| compound | space group | case | method | remark | result | lab value |
|---|---|---|---|---|---|---|
| CdBeSe2 | Cm | - | r²SCAN shifted to the HSE06 gap | - | computed energy difference ΔE (absorption onset minus band gap) 0.17 eV; photon energy at which the direct absorption coefficient reaches 10 μm⁻¹ 3.58 eV; coefficient of direct absorption for 589 nm light 0.00 per μm; ideal solar cell efficiency for a 0.5 μm thick absorber with direct absorption only 10.0 % | - |
| NaCdIrCl6 | P-31c | - | r²SCAN+rVV10 | - | computed direct gap E_g,dir with spin-orbit coupling included 2.41 eV | - |
| LiCaPuCl6 | P-31c | - | r²SCAN+rVV10 | - | first-neighbor distance r(Li–Cl) 2.57 Å; first-neighbor distance r(Pu–Cl) 2.72 Å; first-neighbor distance r(Ca–Cl) 2.74 Å | - |
| AgCuBr6 | P312 | - | SevenNet-l3i5 (machine-learned potential) | doubtful: it relaxed to a cell whose proportions differ from the given one's by over 8% | lowest zone-centre optic mode frequency (negative when imaginary) 19.08 1/cm | - |
| TlInSe2O6F2 | Pm | - | HSEsol+SOC | - | computed bandgap energy 3.26 eV | - |
| Ge31NbTe8Se24 | R3m | - | r²SCAN+rVV10 | - | ΔE_f -0.13 eV/atom | - |
| RbKGeSe3 | P-1 | - | r²SCAN with spin–orbit coupling | - | magnitude of the valence-band spin splitting 0.00 meV; valence-band linear Rashba/Dresselhaus spin-splitting coefficient 0.00 eV Å; conduction-band spin splitting 0.00 meV; conduction-band spin-splitting coefficient α 0.00 eV Å | - |
| Y4AgS2 | Cmcm | - | r2SCAN meta-GGA | - | interband part of Im ε(ω) at a photon energy of 0.5 eV 48; interband part of Im ε(ω) at a photon energy of 0.75 eV 29; interband part of Im ε(ω) at a photon energy of 1 eV 28; interband part of Im ε(ω) at a photon energy of 1.25 eV 20; interband part of Im ε(ω) at a photon energy of 1.5 eV 15; interband part of Im ε(ω) at a photon energy of 2 eV 8.0 | - |
| Sc2SnSe | R-3m | - | MACE-MPA-0 (machine-learned potential) | - | V/N 22.6 Å3/atom | - |
| NbS2H | - | 2D sheet, two layers, turned 180°, S over S | HSE06+D3 | - | computed smallest direct gap 3.262 eV; binding energy per unit area between the two layers 0.236 J/m^2 | - |
| Pb7Ni8GaI8O48 | P1 | - | HSE06 hybrid DFT | - | computed bandgap energy 1.80 eV | - |
| CaAl2 on an AlN (000-1) substrate | - | - | r²SCAN with HSE06 band edges | this method failed its lab check | Schottky barrier to the conduction band 1.47 eV; Schottky barrier to the valence band 4.14 eV | - |
| MgTe | F-43m | +2.4% biaxial strain in the (001) plane, other dimensions held | DFT (PBEsol) | without LO-TO splitting | highest phonon wavenumber at q = 0 (without LO–TO splitting) 224 1/cm | unstrained MgTe (phase not stated): zone-centre TO phonon = 235 cm⁻¹ (300 K, Raman spectroscopy) |
| MgMnSe2 | R3m | - | r²SCAN+rVV10 | - | electron eff. mass (ab plane) 1.8 m₀; electron effective mass m_e* along the c direction 2.9 m₀ | - |
| B1 BaO | - | - | DFT (PBEsol) | - | V/N 20.9 Å3/atom | - |
| In3Al2GaN5As | Cm | - | SCAN+rVV10 | - | electronic DOS in a window of about ±0.4 eV centered on the Fermi energy 0.077 states/eV per atom | - |
| YAgSe2 | P-421m | - | optB88-vdW | - | directional harmonic mean hole mass ⟨1/m_h*⟩⁻¹ 0.557 m₀ | - |
| Cr2MoRh9 | P-3m1 | - | r2SCAN meta-GGA | - | lowest zone-centre optic mode frequency (negative when imaginary) 109.7 1/cm | - |
| MnSeO4·5H2O | P-1 | (011) facet, top layer O (out of OH), then half a layer of H, H (out of OH) and H | r²SCAN+U+rVV10 | - | surface energy γ 0.32 J/m^2 | - |
| Cu2MnBr6 | C2/c | - | r²SCAN with spin–orbit coupling | - | spin magnetization 0.15 T | - |
| TlPd2TiO5 | Imma | - | r2SCAN meta-GGA | - | density 7.89 g/cm³; energy relative to the most stable decomposition products 117 meV per atom; cohesive energy per atom 4.73 eV/atom; DOS at E_F 0.27 per eV per atom | - |
| CuAg2Au | I4/mmm | - | r2SCAN meta-GGA | - | n(Cu 3d) per atom summed over filled states 9.8; barycentre of the filled part of the Cu 3d band referenced to the Fermi energy -2.50 eV; n(Ag 4d) per atom summed over filled states 9.9; barycentre of the filled part of the Ag 4d band referenced to the Fermi energy -4.81 eV; n(Au 5d) per atom summed over filled states 9.8; barycentre of the filled part of the Au 5d band referenced to the Fermi energy -4.65 eV | - |
| FeVO4 | C2/m | - | r²SCAN+U shifted to the HSE06 gap | - | long-wavelength limit of the optical refractive index n_∞ 2.38; electronic dielectric constant 5.65; index of refraction at 589 nm 2.54; double refraction at long wavelengths 0.164; Δn(589 nm) 0.209; Abbe no. 11 | - |
| Ce2Te4O11Cl2 | P-1 | - | r2SCAN meta-GGA | - | first-neighbor distance r(Te–O) 1.84 Å; first-neighbor distance r(Ce–O) 2.16 Å; first-neighbor distance r(Te–Cl) 2.78 Å | - |
| YbAgSn | P-6m2 | - | r2SCAN meta-GGA | - | n(Sn 5s) per atom summed over filled states 1.3; barycentre of the filled part of the Sn 5s band referenced to the Fermi energy -7.66 eV; n(Sn 5p) per atom summed over filled states 3.1; barycentre of the filled part of the Sn 5p band referenced to the Fermi energy -2.40 eV | - |
| Pm-3m ScPt3 (111) with a P63/mmc La (0001) overlayer, coincidence cell 2 | - | - | r²SCAN+rVV10 | - | work of separation W_sep 3.37 J/m^2; shortest nearest-neighbour distance across the interface 2.70 Å; contact potential difference V_CPD -1.56 eV | - |
| SrCaO4 | P2/c | - | DFT-LDA | - | ΔE_f -2.36 eV/atom | - |
| ZrSnF6 | P2/c | Sn-site Dy, in the growth that favours it most | r²SCAN+rVV10 with HSE06 band edges | - | defect formation enthalpy with the Fermi energy at midgap 0.95 eV | - |
| CaPd5 | P6/mmm | (0001) surface, ending in 3 Pd over CaPd2 | r2SCAN meta-GGA | - | WF 5.04 eV | - |
| ScIn4 | I4/m | - | r2SCAN meta-GGA | - | 450 nm reflectance 72 %; 550 nm reflectance 70 %; 633 nm reflectance 68 %; 650 nm reflectance 68 % | - |
| GaSCl | Pnnm | - | HSE06+D3 | - | V/N 23.3 Å3/atom | - |
| TiN (001) coating on YTaO4 (010) | - | - | r²SCAN+rVV10 | - | interfacial distance 2.17 Å | - |